PBEsol with the coupling to phonons predicts that cubic RhPo2 (#205) has a Sommerfeld coefficient γ of 9.16 mJ/(mol K²). r²SCAN predicts that LiLuMgAg (F-43m) has a density of 6.43 g/cm³, a cohesive energy of 2.76 eV/atom and a states at Fermi level of 0.91 per eV per atom. r²SCAN gives orthorhombic TiCuAu (#44) a volume of 15.1 Å³ per atom. r2SCAN+rVV10 gives rhombohedral ordered Ca3Sb1.5As0.5 (#167) a density of 3.66 g/cm³, an energy above competing phases of 57 meV/atom and a cohesive energy of 3.68 eV/atom. r²SCAN gives tetragonal niobium oxynitride (NbON) (#109) a density of 5.17 g/cm³ and a cohesive energy of 6.59 eV/atom. HSE predicts that a sheet of PtSSe (parallel-stacked bilayer, S on top of Pt) has a calculated smallest direct gap of 1.768 eV. r²SCAN gives YFe4P12 (Im-3) a shear modulus of 127 GPa and a Young's modulus of 303 GPa. a learned potential, harmonic, on a structure that the potential relaxed and DFT didn't gives rhombohedral LiCd2BrCl4 (#160) a lowest optical phonon at Γ (negative if imaginary) by a learned potential of 18 cm⁻¹, a highest phonon at Γ without the LO shift by a learned potential of 457 cm⁻¹, a lowest phonon among the waves that double the cell (negative if imaginary) by a learned potential of 9 cm⁻¹, a most imaginary phonon (negative, or 0 if there is none) by a learned potential of 0 cm⁻¹, a top of the phonon spectrum by a learned potential of 525 cm⁻¹ and a mean phonon frequency by a learned potential of 160 cm⁻¹. r2SCAN+rVV10 predicts that RbZn2Sb2 (I4/mmm) has a magnetic moment of 0.00 μB per atom. r²SCAN predicts that cubic perovskite cesium calcium chloride (#221) has a density of 2.924 g/cm³, a mean distance to the nearest neighbour of 2.931 Å, a lattice constant a of 5.414 Å and a mean distance from the Cl site to its 2 nearest neighbours of 2.707 Å. In experiments on it, the density is 2.9 g/cm³ and a = 5.396 Å (perovskite). GGA-PBEsol predicts that In2Ga2As3Sb (Pmm2) has a formation energy of -0.19 eV per atom. r2SCAN+U gives tetragonal CsCo2F7 (#123) a largest atomic moment of 3.08 μB, a magnetisation of 0.00 T and a lead of parallel spins over the best other order of -171.1 meV per magnetic atom.